First-principles data

F6H6O2U (C2/m)
functional: r²SCAN+rVV10
absolute local spin moment on U including SOC: 1.56 μB
total ms (with SOC): 1.90 μB per formula unit

ordered Cs0.5K1.5S (Fmmm)
functional: vdW-DF-C09
electron effective mass: 0.34 m_0